Computed values

We ran DFT-r2SCAN on BeAlF5 (space group C2/c) and found that its electrons per atom (filled shells, Al 3p) is 0.5, its band centre from the valence band top (filled shells, Al 3p) is -3.50 eV, its electrons per atom (filled shells, F 2p) is 5.6 and its band centre from the valence band top (filled shells, F 2p) is -1.91 eV.
When Pd9Ag2Sn (space group P4/mmm) is calculated with DFT-r2SCAN, the electrons per atom (filled shells, Pd 4d) is 9.4, the band centre from the Fermi level (filled shells, Pd 4d) is -2.41 eV, the electrons per atom (filled shells, Ag 4d) is 9.8, the band centre from the Fermi level (filled shells, Ag 4d) is -4.29 eV, the electrons per atom (filled shells, Sn 5s) is 1.3 and the band centre from the Fermi level (filled shells, Sn 5s) is -8.07 eV.